formula, space group, functional, result
C2N3Zr8, "C2/m, monoclinic", r2SCAN, Zr 4d PDOS at E_F (states/eV/Zr atom) 0.63; C 2p PDOS at E_F (states/eV/C atom) 0.15; N 2p PDOS at E_F (states/eV/N atom) 0.090
Au8Ga, "Immm, orthorhombic", r2SCAN, Au 5d PDOS at E_F (states/eV/Au atom) 0.098; Ga 4s PDOS at E_F (states/eV/Ga atom) 0.15; Ga 4p PDOS at E_F (states/eV/Ga atom) 0.48